With r2SCAN, we obtain for tetragonal PtCuO₄ (space group #109) a logarithmic volume derivative of the magnetic moment of 0.22 and a bulk modulus (K) of 218 GPa.

Calculations on orthorhombic PtCo₄ (space group #74) with r2SCAN yield a logarithmic volume derivative of the magnetic moment of 0.44 and a bulk modulus (K) of 221 GPa.

With r2SCAN, we obtain for MnIr3 (space group P63/mmc) a logarithmic volume derivative of the magnetic moment of 1.44 and a bulk modulus (K) of 280 GPa.

Calculations on rhombohedral CoSrSi₂ (space group #166) with r2SCAN yield a logarithmic volume derivative of the magnetic moment of 1.35 and a bulk modulus (K) of 86.6 GPa.

With r2SCAN, we obtain for orthorhombic IrTaTi₂ (space group #40) a logarithmic volume derivative of the magnetic moment of 1.62 and a bulk modulus (K) of 205 GPa.

Calculations on orthorhombic Co₄Zr₃Sc (space group #47) with r2SCAN yield a logarithmic volume derivative of the magnetic moment of 1.53 and a bulk modulus (K) of 128 GPa.

Calculations on tetragonal Al₂Fe₂Mn₂CrW (space group #115) with r2SCAN yield a logarithmic volume derivative of the magnetic moment of 1.15 and a bulk modulus (K) of 121 GPa.

Calculations on orthorhombic NiFeY (space group #74) with r2SCAN yield a logarithmic volume derivative of the magnetic moment of 0.92 and a bulk modulus (K) of 103 GPa.

With r2SCAN, we obtain for ZrFe4Cu (space group F-43m) a logarithmic volume derivative of the magnetic moment of 0.88 and a bulk modulus (K) of 143 GPa.

With r2SCAN, we obtain for Hf2FePd9 (space group P4/mmm) a logarithmic volume derivative of the magnetic moment of 0.15 and a bulk modulus (K) of 190 GPa.

With r2SCAN, we obtain for tetragonal Pt₅Rh₄ (space group #139) a logarithmic volume derivative of the magnetic moment of 9.58 and a bulk modulus (K) of 236 GPa.

Calculations on tetragonal Sn₄Rh₃MnLa₂ (space group #115) with r2SCAN yield a logarithmic volume derivative of the magnetic moment of 0.45 and a bulk modulus (K) of 102 GPa.